Simulation summary

Formula	Symmetry	Method	Result
TiAuAl	No. 63	HSE06	unit cell volume 194.3 Å³; number of formula units Z 4
Ba2CoBiO6	I4/mmm	PBE+U	unit cell volume (20 atoms) 292.0 Å³; volume per atom 14.60 Å³
MgAg₆	No. 139	EAM (force field)	unit cell volume 249.3 Å³; number of atoms in the cell 14
Pb₂Ca₂SbBiS	No. 107	r2SCAN	unit cell volume 454.0 Å³; number of atoms in the cell 14
ScAgGe	No. 189	PET-MAD-S 1.6 (machine-learned potential)	unit cell volume 165.0 Å³; number of atoms in the cell 9; volume per atom 18.34 Å³
Ta3Co	Pm-3n	r2SCAN	unit cell volume 129.3 Å³; number of formula units Z 2
In₂Al₂N₃As	No. 35	HSE12	unit cell volume (16 atoms) 243.2 Å³; volume per atom 15.20 Å³
lead metagermanate	No. 148	r2SCAN	unit cell volume (hexagonal axes, 90 atoms) 1543 Å³
Hg₂Zn₄S₂TeSe₃	No. 8	Stillinger-Weber (force field)	unit cell volume 585.4 Å³; number of formula units Z 2
Cd₄La₃CePd₈	No. 166	r2SCAN	unit cell volume (hexagonal axes, 48 atoms) 1045 Å³; volume per atom 21.76 Å³
CaY	Pm-3m	MACE-MPA-0 (machine-learned potential)	unit cell volume 72.83 Å³; number of formula units Z 1; volume per atom 36.42 Å³
Li₂InSbS₄	No. 13	r2SCAN	unit cell volume 314.1 Å³; number of atoms in the cell 16
AgPd₆AuSn₄	No. 12	PBEsol	unit cell volume 405.9 Å³; number of atoms in the cell 24
Ta₂FeRu	No. 225	r2SCAN	unit cell volume (16 atoms) 243.0 Å³
Hf₄Ta₂Ga₃C₃	No. 15	r2SCAN	unit cell volume 738.2 Å³; number of formula units Z 4; volume per atom 15.38 Å³
Ag₂HfCl₆	No. 162	vdW-DF2	unit cell volume (Z = 1) 248.5 Å³